Computed values

Na<sub>2</sub>CrCl<sub>4</sub> (space group P2<sub>1</sub>/c) was studied in r2SCAN+U shifted to the HSE06 gap, where its static refractive index n(0) equals 1.67, its electronic contribution to the dielectric constant equals 2.78, its refractive index n (λ = 589 nm) equals 1.69, its zero-frequency electronic birefringence Δn(0) equals 0.045, its Δn(589 nm) equals 0.048 and its Abbe number equals 40.